Calculated properties

crystal	space group	functional	result
YMnAl3	Pm-3m	PBEsol	unit cell volume (Z = 1) 91.39 Å³
cadmium selenide	C2/m	r²SCAN	unit cell volume 91.89 Å³; number of formula units Z 2
Li2Zn(CO3)2	R-3	r²SCAN	unit cell volume (hexagonal axes) 300.3 Å³; number of formula units Z 3
Sc7VO12	C2/c	HSE06	unit cell volume 932.8 Å³; number of atoms in the cell 80
MgNi4O8	R-3m	r²SCAN+U	unit cell volume (hexagonal axes) 400.9 Å³; number of atoms in the cell 39
NiAgTe	F-43m	LDA	unit cell volume 214.2 Å³; number of formula units Z 4; volume per atom 17.85 Å³
Cs2RbAuGe4	Pmn21	r²SCAN+rVV10	unit cell volume (16 atoms) 550.1 Å³
TlBiCdSe3	P21/m	r²SCAN+rVV10	unit cell volume (12 atoms) 355.9 Å³; volume per atom 29.66 Å³
zinc-blende SiGe	-	PBE	unit cell volume 177.0 Å³; number of formula units Z 4
MgZnAs2O7	C2	MACE-MPA-0 (machine-learned potential)	unit cell volume 541.5 Å³; number of atoms in the cell 44
aluminum antimonide	F-43m	PET-OMat-S (machine-learned potential)	unit cell volume 241.8 Å³; number of atoms in the cell 8
Zn2(PO4)(OH)	P-1	r²SCAN	unit cell volume (Z = 2) 194.4 Å³
Pb2TeSe	P4/mmm	GFN1-xTB (tight binding)	unit cell volume 112.9 Å³; number of atoms in the cell 4
Ga4N3As	Pmm2	r²SCAN	unit cell volume (8 atoms) 109.3 Å³; volume per atom 13.66 Å³
zinc cyanamide	I-42d	r²SCAN	unit cell volume (32 atoms) 417.6 Å³
GaAlAsSb	I212121	PBEsol	unit cell volume 411.4 Å³; number of atoms in the cell 16
Sr2HfZrN4	R-3m	HSE06	unit cell volume (hexagonal axes) 343.7 Å³; number of atoms in the cell 24
Be2Zn2SeS3	Cm	PBEsol	unit cell volume 275.8 Å³; number of formula units Z 2
RuNi3Al4	P4/mmm	r²SCAN	unit cell volume (8 atoms) 97.08 Å³
CrTaNbC3	P3m1	LDA	unit cell volume (6 atoms) 59.81 Å³; volume per atom 9.968 Å³
Dion–Jacobson CsLaTa2O7	-	r²SCAN	unit cell volume 173.2 Å³; number of atoms in the cell 11
HfTiNbN3	C2	PET-OMAD-S (machine-learned potential)	unit cell volume (Z = 2) 125.6 Å³; volume per atom 10.46 Å³
CsInSe2	C2/c	PBEsol	unit cell volume 584.9 Å³; number of atoms in the cell 16; volume per atom 36.56 Å³
Cu3SbSe4	I-42m	PBE	unit cell volume (Z = 2) 374.4 Å³; volume per atom 23.40 Å³